Computed values

Within r2SCAN, monoclinic Ca$_{2}$TeO$_{5}$ in C2/c (at 600 kelvin) is found to have a κ$_{ph}$ ∥ a of 2.5 W/mK, a κ$_{ph}$ ∥ b of 2.4 W/mK and a lattice part of the thermal conductivity along c of 3.3 W/mK. Within r2SCAN+U, Ba4Co6F19 in C2 (at 300 K) is found to have a κ$_{L}$ of 1.9 W/mK, a lattice thermal conductivity κ$_{pure}$ of isotopically pure material of 1.9 W/mK, a lattice thermal conductivity at a crystallite size of 100 nm of 1.6 W/mK, a thermal diffusivity due to phonons of 0.74 mm²/s, a constant-volume volumetric heat capacity ρc_v of 2.55 MJ/(m³ K) and a heat-capacity-weighted anharmonic linewidth (% of frequency) of 3.9.